Calculated properties

Task: estimate the PBEsol result for rhombohedral ordered In0.5Ga0.5As0.5Sb0.5 [R3m, rhombohedral].
Answer: unit cell volume (hexagonal axes) 341.3 Å³, number of atoms in the cell 12 and volume per atom 28.45 Å³

Task: estimate the PBEsol result for monoclinic GaAlBSb3 [Cm, monoclinic].
Answer: unit cell volume 300.8 Å³ and number of formula units Z 2

Task: estimate the r²SCAN result for tetragonal Ti2WRu4Si [P4/mmm, tetragonal].
Answer: unit cell volume 111.4 Å³, number of formula units Z 1 and volume per atom 13.93 Å³

Q: What does r2SCAN+rVV10 give for triclinic Na2Mg(SO3)2·2H2O [P-1, triclinic]?
A: The unit cell volume (17 atoms) is 188.4 Å³.

Q: What does PET-OMat-S (machine-learned potential) give for Au [Fm-3m]?
A: The unit cell volume (4 atoms) is 71.76 Å³ and the volume per atom is 17.94 Å³.

Task: estimate the HSE06 result for Zr2InAs [Cm].
Answer: unit cell volume 178.1 Å³, number of atoms in the cell 8 and volume per atom 22.27 Å³

Q: What does r²SCAN give for rhombohedral NiHfO3 [R-3, rhombohedral]?
A: The unit cell volume (hexagonal axes) is 337.0 Å³ and the number of atoms in the cell is 30.

Task: estimate the MACE-MPA-0 (machine-learned potential) result for cubic Mg3CdO4 [Pm-3m, cubic].
Answer: unit cell volume 87.63 Å³ and number of formula units Z 1

Task: estimate the r2SCAN50 result for cubic Cs2InCrBr6 [Fm-3m, cubic] (remark: not the ground state).
Answer: unit cell volume 1407 Å³ and number of formula units Z 4

Q: What does SevenNet-0 (machine-learned potential) give for tetragonal Ni2V2N [P4/mmm, tetragonal]?
A: The unit cell volume is 55.23 Å³ and the number of formula units Z is 1.

Task: estimate the HSE06 result for monoclinic AgAu3In [C2/c, monoclinic].
Answer: unit cell volume (Z = 4) 365.6 Å³

Q: What does PBEsol give for tetragonal SrLaInO4 [I4mm, tetragonal]?
A: The unit cell volume (Z = 2) is 211.8 Å³.